{"compound": "triclinic YScAl₂N₄", "space_group": "P1", "method": "GGA-PBEsol", "volume of the conventional unit cell [Å³]": 173.4, "number of atoms in the cell": 16}
{"compound": "rhombohedral CaPb₂As₂", "space_group": "R-3m", "method": "r2SCAN+rVV10", "unit cell volume (hexagonal axes) [Å³]": 426.3, "number of atoms in the cell": 15, "volume per atom [Å³]": 28.42}
{"compound": "triclinic C₂H₆N₁₀S₂", "space_group": "P-1", "method": "r2SCAN+D3(BJ)", "cell volume V [Å³]": 208.8, "number of formula units Z": 1}
{"compound": "cubic Y₆MgSe₈", "space_group": "Fm-3m", "method": "r2SCAN+rVV10", "unit cell volume (60 atoms) [Å³]": 1486}
{"compound": "rhombohedral InAl₂GaO₆", "space_group": "R3", "method": "GGA-PBEsol", "unit cell volume (hexagonal axes) [Å³]": 291.3, "number of formula units Z": 3}
{"compound": "orthorhombic CdZn₃SeTe₃", "space_group": "Amm2", "method": "r2SCAN+D4", "volume of the unit cell (16 atoms) [Å³]": 453.4}
{"compound": "Mg2Cd15Al2Si6O32", "space_group": "P-1", "method": "r²SCAN", "cell volume [Å³]": 742.7, "number of formula units Z": 1, "volume per atom [Å³]": 13.03}
{"compound": "orthorhombic CdBe₂Br₆", "space_group": "Pmm2", "method": "rev-vdW-DF2", "unit cell volume [Å³]": 241.3, "number of formula units Z": 1}
{"compound": "hcp elemental magnesium", "method": "GGA-PBEsol", "unit-cell volume (2 atoms) [Å³]": 44.96}
{"compound": "orthorhombic silyl chloride", "space_group": "Cmc2₁", "method": "r2SCAN+D3(BJ)", "unit cell volume [Å³]": 315.9, "number of formula units Z": 4, "volume per atom [Å³]": 15.79}
{"compound": "MoO(OH)", "space_group": "R3m", "method": "r2SCAN+U", "unit cell volume (hexagonal axes, Z = 3) [Å³]": 125.9}
{"compound": "Na2H6SnO6", "space_group": "R-3", "method": "vdW-DF-C09", "volume of the conventional unit cell (hexagonal axes) [Å³]": 414.2, "number of atoms in the cell": 45}
{"compound": "tetragonal CuPN₂", "space_group": "I-42d", "method": "HSEsol", "unit cell volume (16 atoms) [Å³]": 150.1}
{"compound": "tetragonal BaMnSb₂", "space_group": "I4/mmm", "method": "PET-OMat-S (machine-learned potential)", "remark": "not the ground state", "unit-cell volume (16 atoms) [Å³]": 488.6}
{"compound": "monoclinic calcium metaantimonate", "space_group": "C2/m", "method": "r²SCAN", "conventional cell volume [Å³]": 251.8, "number of formula units Z": 2}
{"compound": "orthorhombic PbGe₂Se₃", "space_group": "Immm", "method": "GGA-PBEsol", "unit cell volume [Å³]": 285.4, "number of formula units Z": 2}
{"compound": "rhombohedral Pb₅Se₄Te", "space_group": "R3m", "method": "GGA-PBEsol", "unit cell volume (hexagonal axes, 30 atoms) [Å³]": 947.3, "volume per atom [Å³]": 31.58}
{"compound": "Cu2SnPS4F", "space_group": "P21/c", "method": "r2SCAN+rVV10", "unit cell volume [Å³]": 676.1, "number of atoms in the cell": 36}
{"compound": "orthorhombic Rb₂Pd₃S₄", "space_group": "Fmmm", "method": "GGA-PBE", "unit cell volume [Å³]": 939.2, "number of formula units Z": 4}
{"compound": "tetragonal TbNi₄Tl₂Si₄", "space_group": "I-42m", "method": "GGA-PBE", "unit-cell volume (22 atoms) [Å³]": 361.7}
{"compound": "rhombohedral Tl₂BaTe₂", "space_group": "R-3m", "method": "r2SCAN+rVV10", "cell volume V (hexagonal axes) [Å³]": 572.6, "number of formula units Z": 3}
{"compound": "rhombohedral Ga₃BP₄", "space_group": "R3m", "method": "GGA-PBEsol", "unit cell volume (hexagonal axes, Z = 3) [Å³]": 436.4}
{"compound": "tetragonal Li₂CaTiO₄", "space_group": "I-42m", "method": "r²SCAN", "unit-cell volume [Å³]": 177.6, "number of atoms in the cell": 16, "volume per atom [Å³]": 11.10}
{"compound": "monoclinic La₆Ce₃N₁₀", "space_group": "C2/m", "method": "GGA-PBEsol", "cell volume [Å³]": 685.1, "number of formula units Z": 2, "volume per atom [Å³]": 18.03}